Computed values

* orthorhombic Ca₂Rh₄IrB₄ (Fmmm): r2SCAN resistivity–mean free path product along the worst axis 24.7 ×10⁻¹⁶ Ω m²
* tetragonal Cs₂IrI₂Cl₄ (I4/mmm): r2SCAN+rVV10 resistivity–mean free path product along the worst axis 75.0 ×10⁻¹⁶ Ω m², charge-current spin polarization P_j -100 %
* monoclinic Tc₃NiP₄ (Pm): r2SCAN resistivity–mean free path product along the worst axis 63.3 ×10⁻¹⁶ Ω m²
* tetragonal Mn₄CoIrSi₂ (P-4m2): r2SCAN resistivity–mean free path product along the worst axis 46.4 ×10⁻¹⁶ Ω m², charge-current spin polarization P_j -26 %
* orthorhombic SrRhCu (Imma): r2SCAN resistivity–mean free path product along the worst axis 20.3 ×10⁻¹⁶ Ω m²
* orthorhombic NbIr₆Zn₅ (Cmmm): r2SCAN resistivity–mean free path product along the worst axis 15.7 ×10⁻¹⁶ Ω m²
* hexagonal Mg₃NiIr₂In₃ (P-62m): r2SCAN resistivity–mean free path product along the worst axis 18.6 ×10⁻¹⁶ Ω m²
* hexagonal Hf₃RhIr₂Al₃ (P-62m): r2SCAN resistivity–mean free path product along the worst axis 32.9 ×10⁻¹⁶ Ω m²
* tetragonal Ta₈N (P4₂/mnm): r2SCAN resistivity–mean free path product along the worst axis 16.6 ×10⁻¹⁶ Ω m²
* orthorhombic Ba₂Ni₃Si₅ (Ibam): r2SCAN resistivity–mean free path product along the worst axis 203 ×10⁻¹⁶ Ω m²
* ZrPTe (Immm): r2SCAN resistivity–mean free path product along the worst axis 240 ×10⁻¹⁶ Ω m²
* hexagonal La₃Mg₃TlIn₂ (P-62m): r2SCAN resistivity–mean free path product along the worst axis 261 ×10⁻¹⁶ Ω m²
* CrTiTe4 (C2/m): r2SCAN+rVV10 resistivity–mean free path product along the worst axis 52.9 ×10⁻¹⁶ Ω m², charge-current spin polarization P_j 3 %
* orthorhombic Zr₄AuN₂ (Cmcm): r2SCAN resistivity–mean free path product along the worst axis 29.1 ×10⁻¹⁶ Ω m²
* tetragonal ZrTiV₄ (I-4m2): r2SCAN resistivity–mean free path product along the worst axis 13.3 ×10⁻¹⁶ Ω m²
* hexagonal U₃CrSb₅ (P6₃/mcm): r2SCAN resistivity–mean free path product along the worst axis 42.5 ×10⁻¹⁶ Ω m², charge-current spin polarization P_j -63 %
* orthorhombic YAgAl (Pnma): r2SCAN resistivity–mean free path product along the worst axis 25.9 ×10⁻¹⁶ Ω m²
* rhombohedral CaPt₅Sb (R-3): r2SCAN resistivity–mean free path product along the worst axis 23.6 ×10⁻¹⁶ Ω m²
* RhIrO4 (Cmmm): r2SCAN resistivity–mean free path product along the worst axis 20.0 ×10⁻¹⁶ Ω m²
* rhombohedral Li₆CuF₁₂ (R-3): r2SCAN resistivity–mean free path product along the worst axis 105 ×10⁻¹⁶ Ω m², charge-current spin polarization P_j -100 %
* tetragonal SrIn₂Ga₂ (I4/mmm): r2SCAN resistivity–mean free path product along the worst axis 34.6 ×10⁻¹⁶ Ω m²
* tetragonal HfCu₆Si₂ (P4/mmm): r2SCAN resistivity–mean free path product along the worst axis 12.7 ×10⁻¹⁶ Ω m²
* tetragonal NbRuRhGa (I-4m2): r2SCAN resistivity–mean free path product along the worst axis 97.2 ×10⁻¹⁶ Ω m²
* Hf4Co3Al16 (P4/mmm): r2SCAN resistivity–mean free path product along the worst axis 44.8 ×10⁻¹⁶ Ω m²
* tetragonal CaScMg₂ (P4/mmm): r2SCAN resistivity–mean free path product along the worst axis 17.9 ×10⁻¹⁶ Ω m², charge-current spin polarization P_j -17 %
* rhombohedral Sc₃Fe₂Co₇ (R-3m): r2SCAN resistivity–mean free path product along the worst axis 17.4 ×10⁻¹⁶ Ω m², charge-current spin polarization P_j 47 %
* orthorhombic LaPdSi₂ (Cmcm): r2SCAN resistivity–mean free path product along the worst axis 26.1 ×10⁻¹⁶ Ω m²
* tetragonal Mg₅Au₄Ga₄ (I4/m): r2SCAN resistivity–mean free path product along the worst axis 15.7 ×10⁻¹⁶ Ω m²
* monoclinic Rh₂SbTe₃ (Pm): r2SCAN resistivity–mean free path product along the worst axis 29.2 ×10⁻¹⁶ Ω m²
* Ti3InO (Imma): r2SCAN resistivity–mean free path product along the worst axis 86.1 ×10⁻¹⁶ Ω m²
* Ba3Cu2 (P4/mbm): r2SCAN resistivity–mean free path product along the worst axis 43.6 ×10⁻¹⁶ Ω m²
* orthorhombic HfMn₆Co₆ (Immm): r2SCAN resistivity–mean free path product along the worst axis 17.6 ×10⁻¹⁶ Ω m², charge-current spin polarization P_j 66 %